First-principles data

Formula	Space group	Functional	Result
α-manganese sulfide	Fm-3m, No. 225	PBE	cell volume V 142.8 Å³; number of formula units Z 4
Sn3GeO8	C2/m	r2SCAN+rVV10	unit-cell volume 270.5 Å³; number of atoms in the cell 24
TaAg<sub>2</sub>KSe<sub>4</sub>	Ama2, No. 40	r2SCAN+rVV10	volume of the conventional unit cell (32 atoms) 932.8 Å³
TiZrTa<sub>2</sub>O<sub>8</sub>	Pmm2, No. 25	MACE-MPA-0 (machine-learned potential)	unit-cell volume 130.6 Å³; number of formula units Z 1
ScTl<sub>3</sub>Br<sub>6</sub>	R-3, No. 148	r2SCAN+rVV10	cell volume V (hexagonal axes, Z = 3) 1027 Å³
CaPd5Te2	I4/mmm	PBEsol	volume of the conventional unit cell (16 atoms) 313.8 Å³
NiScSe	Pnma	r2SCAN+rVV10	cell volume 182.3 Å³; number of formula units Z 4
MgNiSc	P-62m, No. 189	rev-vdW-DF2	unit cell volume (Z = 3) 156.6 Å³; volume per atom 17.40 Å³
RbCrMo2O8	P-3m1	r2SCAN+U	conventional cell volume 206.9 Å³; number of atoms in the cell 12
tin (Sn)	Imma, No. 74	r²SCAN	cell volume (4 atoms) 110.3 Å³; volume per atom 27.58 Å³
Au<sub>4</sub>Pt<sub>4</sub>Ti	Cm, No. 8	SevenNet-0 (machine-learned potential)	unit cell volume (Z = 2) 297.4 Å³; volume per atom 16.52 Å³
3R-NbSe2	R3m	rVV10	volume of the unit cell (hexagonal axes) 205.3 Å³; number of formula units Z 3
PbTlBaH	P3m1, No. 156	r2SCAN+rVV10	cell volume V (4 atoms) 111.2 Å³
ZnSiAs2	R3m	LDA	cell volume (hexagonal axes, Z = 3) 255.6 Å³
dinickel germanide (Ni<sub>2</sub>Ge)	Pnma, No. 62	PET-OMat-S (machine-learned potential)	cell volume 142.8 Å³; number of formula units Z 4
VAlCa<sub>2</sub>O<sub>6</sub>	Fm-3m, No. 225	AM05	cell volume V 413.9 Å³; number of formula units Z 4